formula; symmetry; theory; result
Ni3Ge; I4/mmm; r2SCAN+rVV10; cell volume (Z = 2) 87.45 Å³
BaIn2ZrF8; P2/m; r2SCAN; "unit cell volume 225.5 Å³; number of atoms in the cell 12"
Mn3Fe4; I4/mmm; MEAM (force field); "volume of the unit cell 167.9 Å³; number of atoms in the cell 14; volume per atom 11.99 Å³"
Rb2MnSe2; Ibam; r2SCAN+rVV10; "unit cell volume 643.2 Å³; number of formula units Z 4"
Cu2In3; P-3m1; N12; "volume of the unit cell 96.64 Å³; number of atoms in the cell 5; volume per atom 19.33 Å³"
Pd2Ge; P4/nmm; PET-OMat-S (machine-learned potential); unit cell volume (6 atoms) 95.33 Å³
In8N4P2SbAs; Cm; r2SCAN; unit cell volume (32 atoms) 686.9 Å³
Ti2AlSn; I-4m2; HSE06; "unit cell volume 139.8 Å³; number of atoms in the cell 8"
Ca2PH; P4/nmm; PBEsol; "cell volume 147.0 Å³; number of atoms in the cell 8"
TiOTe; P3m1; r2SCAN+rVV10; "unit-cell volume 55.58 Å³; number of formula units Z 1"
PtAu2CrO6; Cmmm; r2SCAN+U; unit cell volume (Z = 2) 281.0 Å³
Ti2Se2STe; P3m1; PBE+D3(BJ); "unit cell volume 128.9 Å³; number of formula units Z 1"
Ga2AlBN4; Pm; MACE-MPA-0 (machine-learned potential); unit-cell volume (8 atoms) 78.38 Å³
Co2Ni3; I4/mmm; r2SCAN; "unit-cell volume 105.8 Å³; number of atoms in the cell 10"
Y3CuO; Cmcm; MACE-MPA-0 (machine-learned potential); "unit cell volume 410.1 Å³; number of formula units Z 4"
HfRu2B2; I4/mmm; HSE06; "unit cell volume 120.0 Å³; number of formula units Z 2"